MnBiS2Br [No. 12], In-on-Mn substitution (next to 4 Br and 2 S), 1 in 6; PBEsol+DMFT (remark: not the ground state); maximum dynamically screened moment of a d shell in the paramagnetic state 4.842 μ_B; maximum equal-time d-shell moment 4.858 μ_B
MnFeNi4Cu2N2 [No. 139]; PBEsol+DMFT (remark: not the ground state); maximum dynamically screened moment of a d shell in the paramagnetic state 3.414 μ_B; maximum equal-time d-shell moment 3.594 μ_B
HfVInN [No. 164]; PBEsol+DMFT; maximum dynamically screened moment of a d shell in the paramagnetic state 0.202 μ_B; maximum equal-time d-shell moment 1.815 μ_B; m*/m_band 1.194
Co3Ga [No. 225], Ni-on-Co substitution (next to 8 Co), 1 in 24; PBEsol+DMFT; maximum dynamically screened moment of a d shell in the paramagnetic state 1.699 μ_B; maximum equal-time d-shell moment 1.919 μ_B
dicobalt arsenide [No. 189], Si-on-As substitution (site 1 of 2), 1 in 9; PBEsol+DMFT; maximum dynamically screened moment of a d shell in the paramagnetic state 0.531 μ_B; maximum equal-time d-shell moment 1.474 μ_B
MnIr3O8 [No. 166], +1% uniaxial strain along [11-20]; PBEsol+DMFT; maximum dynamically screened moment of a d shell in the paramagnetic state 3.130 μ_B; maximum equal-time d-shell moment 3.313 μ_B
Cu2CoI4 [No. 42], +2.25% biaxial strain in the (001) plane, other dimensions held; PBEsol+DMFT; maximum dynamically screened moment of a d shell in the paramagnetic state 2.908 μ_B; maximum equal-time d-shell moment 2.929 μ_B
AgCu2TiSe4 [No. 121], on the lattice of AgCu2SnSe4; PBEsol+DMFT; maximum dynamically screened moment of a d shell in the paramagnetic state 0.074 μ_B; maximum equal-time d-shell moment 1.508 μ_B; m*/m_band 1.011
V2OF4 [No. 15]; PBEsol+DMFT; maximum dynamically screened moment of a d shell in the paramagnetic state 1.949 μ_B; maximum equal-time d-shell moment 2.127 μ_B
V4Co3Ru [No. 229]; PBEsol+DMFT; maximum dynamically screened moment of a d shell in the paramagnetic state 0.896 μ_B; maximum equal-time d-shell moment 1.948 μ_B; m*/m_band 2.286
Ta3Ni [No. 65], at 8 GPa; PBEsol+DMFT; maximum dynamically screened moment of a d shell in the paramagnetic state 0.071 μ_B; maximum equal-time d-shell moment 1.047 μ_B; m*/m_band 1.069
molybdenum diphosphide [No. 36], at 6 GPa; PBEsol+DMFT; maximum dynamically screened moment of a d shell in the paramagnetic state 0.029 μ_B; maximum equal-time d-shell moment 1.698 μ_B; m*/m_band 1.076
Au2CrO2 [No. 164], +0.5% biaxial strain in the (0001) plane; PBEsol+DMFT; maximum dynamically screened moment of a d shell in the paramagnetic state 2.844 μ_B; maximum equal-time d-shell moment 3.016 μ_B
Nb2CSe2 [No. 164], 2D sheet, 2 layers; PBEsol+DMFT; maximum dynamically screened moment of a d shell in the paramagnetic state 0.000 μ_B; maximum equal-time d-shell moment 1.671 μ_B; m*/m_band 1.056
Co2Pd2Ni3 [No. 8]; PBEsol+DMFT; maximum dynamically screened moment of a d shell in the paramagnetic state 1.625 μ_B; maximum equal-time d-shell moment 1.882 μ_B
PdO2F2 [No. 2], +0.8% biaxial strain in the (100) plane; PBEsol+DMFT; maximum dynamically screened moment of a d shell in the paramagnetic state 0.033 μ_B; maximum equal-time d-shell moment 1.158 μ_B
NiC [Cmcm]; PBEsol+DMFT; maximum dynamically screened moment of a d shell in the paramagnetic state 0.087 μ_B; maximum equal-time d-shell moment 1.037 μ_B; m*/m_band 1.396
Pd10CoNi [No. 139]; PBEsol+DMFT; maximum dynamically screened moment of a d shell in the paramagnetic state 1.927 μ_B; maximum equal-time d-shell moment 2.040 μ_B
Hf7TiC6N2 [No. 8], P-on-N substitution (site 2 of 2), 1 in 4; PBEsol+DMFT; maximum dynamically screened moment of a d shell in the paramagnetic state 0.036 μ_B; maximum equal-time d-shell moment 1.491 μ_B
Co3Ge [Pm-3m]; PBEsol+DMFT; maximum dynamically screened moment of a d shell in the paramagnetic state 0.692 μ_B; maximum equal-time d-shell moment 1.554 μ_B; m*/m_band 2.223
HgMnF6 [No. 12]; PBEsol+DMFT; maximum dynamically screened moment of a d shell in the paramagnetic state 2.958 μ_B; maximum equal-time d-shell moment 3.111 μ_B
ZrTiF4 [No. 6]; PBEsol+DMFT; maximum dynamically screened moment of a d shell in the paramagnetic state 0.000 μ_B; maximum equal-time d-shell moment 1.419 μ_B
SrRhIrGe2 [No. 119]; PBEsol+DMFT; maximum dynamically screened moment of a d shell in the paramagnetic state 0.000 μ_B; maximum equal-time d-shell moment 1.150 μ_B; m*/m_band 1.022
Zr3Ru2Pt [No. 123], +1% biaxial strain in the (001) plane; PBEsol+DMFT; maximum dynamically screened moment of a d shell in the paramagnetic state 0.064 μ_B; maximum equal-time d-shell moment 1.486 μ_B; m*/m_band 1.050